DFT results

Crystal & Symmetry & Theory & n-type PF_max (best axis, 600 K, τ = 10 fs) [μW/(cm K²)] & Peak thermoelectric power factor (PF) for holes along the most favourable axis at 600 K with a constant relaxation time of 10 fs [μW/(cm K²)] & Transport effective mass of electrons for n = 10²⁰ cm⁻³ at 600 K [m0] & p-type conductivity mass at 600 K and a doping level of 10²⁰ cm⁻³ [m0] & Dual-sign Seebeck coefficient at 600 K [μV K⁻¹] \\
\hline
kesterite CZTSe & No. 82 & r²SCAN & 16.0 & 41.9 & 0.31 & 0.87 & -23 \\